Calculated properties

According to r²SCAN, a (110)-oriented surface of VCr8 (I4/mmm, no. 139) has a surface energy of 2.8 J/m^2. At the r²SCAN level, the (10-10) surface of Gd6RuBi2 (P-62m) shows a surface energy of 0.8 J/m^2.